Simulation summary

1. ThBi (Fm-3m, No. 225): PBEsol, harmonic, at constant volume isochoric heat capacity at T = 298 K from harmonic lattice dynamics (DFT-PBEsol) 49.0 J/(mol K)
2. Ca2CoMnO6 (R-3): PBEsol, harmonic, at constant volume isochoric heat capacity at T = 298 K from harmonic lattice dynamics (DFT-PBEsol) 198 J/(mol K)
3. TaPtSi (Pnma), element: Pt: PBEsol, harmonic, at constant volume isochoric heat capacity at T = 298 K from harmonic lattice dynamics (DFT-PBEsol) 67.8 J/(mol K)
4. Hf3IrAu2Al3 (P-62m, No. 189), element: Au: PBEsol, harmonic, at constant volume isochoric heat capacity at T = 298 K from harmonic lattice dynamics (DFT-PBEsol) 209.7 J/(mol K)
5. Cs2TeO3 (P31m): PBEsol, harmonic, at constant volume isochoric heat capacity at T = 298 K from harmonic lattice dynamics (DFT-PBEsol) 130.8 J/(mol K)
6. Sr2AlSbO6 (R-3), element: Sb: PBEsol, harmonic, at constant volume isochoric heat capacity at T = 298 K from harmonic lattice dynamics (DFT-PBEsol) 196 J/(mol K)
7. Rb2Pt3Se4 (Fmmm), element: Rb: PBEsol, harmonic, at constant volume isochoric heat capacity at T = 298 K from harmonic lattice dynamics (DFT-PBEsol) 216.0 J/(mol K)
8. La2BiBr2 (R-3m, No. 166): PBEsol, harmonic, at constant volume isochoric heat capacity at T = 298 K from harmonic lattice dynamics (DFT-PBEsol) 122.5 J/(mol K)
9. La3Ru (Pnma, No. 62): PBEsol, harmonic, at constant volume isochoric heat capacity at T = 298 K from harmonic lattice dynamics (DFT-PBEsol) 98.8 J/(mol K)
10. La2SnSe4 (I-42d, No. 122), element: Sn: PBEsol, harmonic, at constant volume isochoric heat capacity at T = 298 K from harmonic lattice dynamics (DFT-PBEsol) 170.1 J/(mol K)
11. KCdP (P63/mmc, No. 194), element: K: PBEsol, harmonic, at constant volume isochoric heat capacity at T = 298 K from harmonic lattice dynamics (DFT-PBEsol) 71.1 J/(mol K)
12. Ni3PbBiS2 (R-3m, No. 166): PBEsol, harmonic, at constant volume isochoric heat capacity at T = 298 K from harmonic lattice dynamics (DFT-PBEsol) 162.4 J/(mol K)
13. Mg2Co5SiB2 (P4/mbm, No. 127): PBEsol, harmonic, at constant volume isochoric heat capacity at T = 298 K from harmonic lattice dynamics (DFT-PBEsol) 202 J/(mol K)
14. KAgBi2S4 (C2/m, No. 12), element: Ag: PBEsol, harmonic, at constant volume isochoric heat capacity at T = 298 K from harmonic lattice dynamics (DFT-PBEsol) 191.2 J/(mol K)
15. BaNbO2N (P4mm, No. 99): PBEsol, harmonic, at constant volume isochoric heat capacity at T = 298 K from harmonic lattice dynamics (DFT-PBEsol) 100.5 J/(mol K)
16. SnRuSe (Pmn21, No. 31), element: Sn: PBEsol, harmonic, at constant volume isochoric heat capacity at T = 298 K from harmonic lattice dynamics (DFT-PBEsol) 69.9 J/(mol K)
17. Sc2CSb (P63/mmc, No. 194): PBEsol, harmonic, at constant volume isochoric heat capacity at T = 298 K from harmonic lattice dynamics (DFT-PBEsol) 84.8 J/(mol K)
18. YPtSb (P63mc), element: Sb: PBEsol, harmonic, at constant volume isochoric heat capacity at T = 298 K from harmonic lattice dynamics (DFT-PBEsol) 72.3 J/(mol K)
19. NaLaS4 (P4/nbm, No. 125), element: Na: PBEsol, harmonic, at constant volume isochoric heat capacity at T = 298 K from harmonic lattice dynamics (DFT-PBEsol) 137.4 J/(mol K)
20. CaZr3As4 (Pm-3m, No. 221), element: Zr: PBEsol, harmonic, at constant volume isochoric heat capacity at T = 298 K from harmonic lattice dynamics (DFT-PBEsol) 187.2 J/(mol K)
21. CaSmCuCoO6 (R3): PBEsol, harmonic, at constant volume isochoric heat capacity at T = 298 K from harmonic lattice dynamics (DFT-PBEsol) 204 J/(mol K)
22. ThAu2Be2 (I4/mmm, No. 139), element: Au: PBEsol, harmonic, at constant volume isochoric heat capacity at T = 298 K from harmonic lattice dynamics (DFT-PBEsol) 112.5 J/(mol K)
23. Li3Mo2N4 (R-3m, No. 166): PBEsol, harmonic, at constant volume isochoric heat capacity at T = 298 K from harmonic lattice dynamics (DFT-PBEsol) 151.2 J/(mol K)
24. Na2Li2BaTe3 (P4mm, No. 99), element: Ba: PBEsol, harmonic, at constant volume isochoric heat capacity at T = 298 K from harmonic lattice dynamics (DFT-PBEsol) 188.0 J/(mol K)
25. Heusler DyPd2Pb: PBEsol, harmonic, at constant volume isochoric heat capacity at T = 298 K from harmonic lattice dynamics (DFT-PBEsol) 98.0 J/(mol K)
26. SrAu2Al2 (I4/mmm), element: Au: PBEsol, harmonic, at constant volume isochoric heat capacity at T = 298 K from harmonic lattice dynamics (DFT-PBEsol) 118.0 J/(mol K)
27. PdAu4 (I4/m, No. 87), element: Au: PBEsol, harmonic, at constant volume isochoric heat capacity at T = 298 K from harmonic lattice dynamics (DFT-PBEsol) 122.0 J/(mol K)
28. NdZnSbO (P4/nmm): PBEsol, harmonic, at constant volume isochoric heat capacity at T = 298 K from harmonic lattice dynamics (DFT-PBEsol) 91.6 J/(mol K)
29. CsLiThTe3 (Cmcm, No. 63), element: Cs: PBEsol, harmonic, at constant volume isochoric heat capacity at T = 298 K from harmonic lattice dynamics (DFT-PBEsol) 143.4 J/(mol K)
30. AgCuSe (P212121, No. 19): PBEsol, harmonic, at constant volume isochoric heat capacity at T = 298 K from harmonic lattice dynamics (DFT-PBEsol) 72.3 J/(mol K)
31. Ac4Rh3P (Pm-3m, No. 221): PBEsol, harmonic, at constant volume isochoric heat capacity at T = 298 K from harmonic lattice dynamics (DFT-PBEsol) 195.2 J/(mol K)
32. Li3ZnSbO5 (Cm), element: Sb: PBEsol, harmonic, at constant volume isochoric heat capacity at T = 298 K from harmonic lattice dynamics (DFT-PBEsol) 194 J/(mol K)